* ZrCoAl5 (P4/mmm, no. 123): PBEsol net magnetisation 0.00 μB per formula unit
* alpha-Ti3SiC2: HSEsol magnetic moment per formula unit 0.00 μB
* GaAl3N4 (Cm, no. 8): r²SCAN net magnetisation 0.00 μB per formula unit
* Li2CdGe (Fm-3m, no. 225): r2SCAN+rVV10 net magnetisation 0.00 μB per formula unit
* ThAsF (P4/nmm, no. 129): r²SCAN magnetic moment 0.00 μB/formula unit
* Sr2Ni2BN3 (P4/mmm): r²SCAN (remark: the magnetic order is undecided) total magnetic moment per formula unit 1.30 μB
* Mg2Cd8Sb3As17 (C2, no. 5): r2SCAN+rVV10 total magnetic moment per formula unit 0.00 Bohr magnetons
* BaBiO2I (Cmcm, no. 63): r2SCAN+rVV10 magnetic moment per formula unit 0.00 μB
* perovskite DyVO3: r2SCAN+U (remark: 4f moments left out) total spin moment 0.00 μB per formula unit
* EuSnSeTe (I-4m2): PBEsol (remark: another spin order may be lower) total magnetic moment 6.92 μB/formula unit
* Nb4VRh3 (P-4m2, no. 115): PBE net moment per formula unit 1.06 μB
* CdIn4Sb4Se (R3m, no. 160): r²SCAN total magnetic moment per formula unit 0.00 μB
* LaY3In4(AsO4)8 (I-42m, no. 121): B3LYP total spin moment 0.00 μB/formula unit
* Tl2NiCl5 (I4mm): r2SCAN+SOC (remark: another spin order may be lower) magnetic moment per formula unit 1.00 μB
* TiRuFe2O6 (R3, no. 146): PBEsol total spin moment per formula unit 0.05 μB
* K2TiTeO6 (Fm-3m, no. 225): PBE total magnetic moment per formula unit 0.00 μB
* Ra3Si2Te2 (P2/c, no. 13): r2SCANh total spin moment 0.00 μB/formula unit
* La5Rh15B4 (P4/mmm, no. 123): r²SCAN total magnetic moment per formula unit 1.10 μB
* Li3AgCl4 (Cm, no. 8): r²SCAN net magnetisation 0.00 μB per formula unit
* HfMn6Sn6 (P6/mmm, no. 191): PBEsol (remark: other calculations of this phase find no net moment) magnetic moment 12.74 μB per formula unit
* RbK7ZnSn (P3m1, no. 156): r²SCAN total magnetic moment per formula unit 0.00 μB
* Fe2PbSi (P4/mmm, no. 123): MS-B86bl (remark: another spin order may be lower) total spin moment 3.95 μB per formula unit
* ThAu2P2 (P-3m1, no. 164): r²SCAN net magnetisation 0.00 μB per formula unit
* Gd2B3C2 (Cmmm): r²SCAN (remark: other calculations of this phase find no net moment) total magnetic moment 14.41 μB per formula unit
* Sc5Fe2Te2 (Cmcm, no. 63): r²SCAN magnetic moment per formula unit 0.00 μB
* FeCo3P4 (Pm): r²SCAN magnetic moment 0.28 μB/formula unit
* K2RhO3 (Cmcm, no. 63): r²SCAN (remark: the magnetic order is undecided) net moment per formula unit 1.00 μB
* Sr2SnRuO6 (I4/m, no. 87): r²SCAN (remark: another spin order may be lower) magnetic moment 2.0 μB/formula unit
* MAX-phase Mn2GaC: r2SCAN+SOC (remark: other calculations of this phase find no net moment) total magnetic moment per formula unit 4.89 Bohr magnetons
* KNp2Br6 (C2/m, no. 12): r2SCAN+rVV10 magnetic moment 9.0 μB/formula unit
* FeGeOSe (Pca2_1, no. 29): rVV10 (remark: not the ground state) net magnetisation 4.0 μB per formula unit
* NaCa3Be2Si2S2 (R-3m, no. 166): r²SCAN magnetic moment 0.00 μB per formula unit